Formula	Symmetry	Theory	Remark	Result	experiment
hexagonal NbNiB	P-62m	PBEsol+DMFT	-	electronic heat capacity coefficient γ 2.028 mJ/(mol K²)	-
monoclinic Mg2PdGa	P2_1/m	r2SCAN	-	energy above hull 35 meV/atom; cohesive energy 3.06 eV/atom; states at Fermi level 0.30 per eV per atom; unenhanced Sommerfeld coefficient 2.84 mJ/(mol K²); density 5.28 g/cm³	-
monoclinic VS3O9	Cc	r2SCAN+U	-	isochoric heat capacity (50 K) 51 J/(mol K); isochoric heat capacity (100 K) 104 J/(mol K); isochoric heat capacity (200 K) 172 J/(mol K); isochoric heat capacity (298 K) 213 J/(mol K); isochoric heat capacity (600 K) 277 J/(mol K); isochoric heat capacity (1000 K) 304 J/(mol K)	-
triclinic SrMo3(BO3)4	P1	r2SCAN+U	-	vibrational entropy (50 K) 18 J/(mol K); vibrational entropy (100 K) 74 J/(mol K); vibrational entropy (200 K) 200 J/(mol K); vibrational entropy (298 K) 312 J/(mol K); vibrational entropy (600 K) 574 J/(mol K); vibrational entropy (1000 K) 802 J/(mol K)	-
orthorhombic Sr3Pt4Sb4	Immm	r2SCAN+rVV10	-	energy above hull 34 meV/atom; cohesive energy 4.70 eV/atom; states at Fermi level 0.46 per eV per atom; unenhanced Sommerfeld coefficient 11.9 mJ/(mol K²); density 9.21 g/cm³; formation energy with spin-orbit coupling -0.897 eV/atom	-
PdSbF6	Fm-3m	r2SCAN	-	energy above hull 96 meV/atom; cohesive energy 3.51 eV/atom; states at Fermi level 0.14 per eV per atom; unenhanced Sommerfeld coefficient 2.56 mJ/(mol K²); density 3.83 g/cm³; formation energy with spin-orbit coupling -2.011 eV/atom	-
orthorhombic Zr3Ni2	Immm	r2SCAN	-	energy above hull 88 meV/atom; cohesive energy 5.55 eV/atom; states at Fermi level 0.86 per eV per atom; unenhanced Sommerfeld coefficient 10.15 mJ/(mol K²); density 7.15 g/cm³	-
La4O	Pm-3m	r2SCAN+rVV10	-	energy above hull 18 meV/atom; cohesive energy 5.19 eV/atom; states at Fermi level 1.07 per eV per atom; unenhanced Sommerfeld coefficient 12.65 mJ/(mol K²); density 6.88 g/cm³	-
RhCoHgGa	F-43m	PBEsol+DMFT	-	electronic heat capacity coefficient γ 10.228 mJ/(mol K²)	-
rhombohedral Hf6Al7	R-3m	a learned potential, harmonic, on a structure that the potential relaxed and DFT didn't	-	ratio of the lowest phonon gap's upper edge to its lower (1 if there is no gap) by a learned potential 1.31; zero-point energy by a learned potential 37.2 meV per atom; vibrational entropy at 298 K by a learned potential 391 J/(mol K)	-
monoclinic NiS2	P2_1/c	PBEsol+DMFT	-	electronic heat capacity coefficient γ 2.532 mJ/(mol K²)	-
orthorhombic TiVPt14	Imm2	PBEsol+DMFT	-	electronic heat capacity coefficient γ 54.22 mJ/(mol K²)	-
trigonal BaCaAu2Zn2	P-3m1	r2SCAN	-	energy above hull 1 meV/atom; cohesive energy 2.94 eV/atom; states at Fermi level 0.58 per eV per atom; unenhanced Sommerfeld coefficient 8.22 mJ/(mol K²); density 7.89 g/cm³; formation energy with spin-orbit coupling -0.636 eV/atom	-
orthorhombic RuS2	Pnnm	r2SCAN, harmonic	-	ratio of the lowest phonon gap's upper edge to its lower (1 if there is no gap) by r2SCAN 1; zero-point energy by r2SCAN 55.8 meV per atom; vibrational entropy at 298 K by r2SCAN 58.5 J/(mol K)	RuS2 (cubic, Pa-3): standard entropy 48 J/(mol K) (298 K)
orthorhombic Zn5MnO4(BO3)2	Pmc2_1	r2SCAN+U	-	energy above hull 77 meV/atom; states at Fermi level 0.11 per eV per atom; unenhanced Sommerfeld coefficient 4.5 mJ/(mol K²); density 5.38 g/cm³	-
IrGa2	Fm-3m	r2SCAN	-	lowest optical phonon at the zone centre (negative if imaginary) 168.7 cm⁻¹; mean linear thermal expansion coefficient at 300 K 8.123 10⁻⁶/K; mean Grüneisen parameter at 300 K 1.587; heat capacity at constant pressure at 300 K 73.32 J/(mol K); entropy at 298.15 K 114.45 J/(mol K)	-
a-Mo-W (43 at.% W, balance Mo)	-	r2SCAN	a learned potential made the glass; some cells are partly ordered	vibrational entropy at 300 K 4.27 k_B per atom; zero-point energy 28.5 meV/atom	-
FrYbCdTe3	Cmcm	r2SCAN+rVV10	-	energy above hull 16 meV/atom; states at Fermi level 0.67 per eV per atom; unenhanced Sommerfeld coefficient 9.42 mJ/(mol K²); density 6.59 g/cm³; formation energy with spin-orbit coupling -1.181 eV/atom	-
tetragonal MgPd6Au	P4/mmm	r2SCAN	-	energy above hull 18 meV/atom; cohesive energy 3.99 eV/atom; states at Fermi level 1.02 per eV per atom; unenhanced Sommerfeld coefficient 19.28 mJ/(mol K²); density 11.62 g/cm³; formation energy with spin-orbit coupling -0.276 eV/atom	-
cubic YRhSb	F-43m	PBEsol+DMFT	-	electronic heat capacity coefficient γ 7.677 mJ/(mol K²)	-
hexagonal La3YBi5	P6_3/mcm	r2SCAN+rVV10	-	energy above hull 38 meV/atom; cohesive energy 4.40 eV/atom; states at Fermi level 0.37 per eV per atom; unenhanced Sommerfeld coefficient 7.74 mJ/(mol K²); density 9.13 g/cm³; formation energy with spin-orbit coupling -1.105 eV/atom	-
TiCr6P4	P-6m2	r2SCAN	-	energy above hull 51 meV/atom; cohesive energy 4.09 eV/atom; states at Fermi level 0.40 per eV per atom; unenhanced Sommerfeld coefficient 10.4 mJ/(mol K²); density 5.77 g/cm³	-
tetragonal Cs2RbAg2F7	I4/mmm	r2SCAN	-	energy above hull 8 meV/atom; cohesive energy 3.38 eV/atom; states at Fermi level 0.21 per eV per atom; unenhanced Sommerfeld coefficient 6.0 mJ/(mol K²); density 5.16 g/cm³	-
triclinic KAlAs2O7	P-1	r2SCAN	-	vibrational entropy (50 K) 16 J/(mol K); vibrational entropy (100 K) 56 J/(mol K); vibrational entropy (200 K) 138 J/(mol K); vibrational entropy (298 K) 208 J/(mol K); vibrational entropy (600 K) 364 J/(mol K); vibrational entropy (1000 K) 494 J/(mol K)	-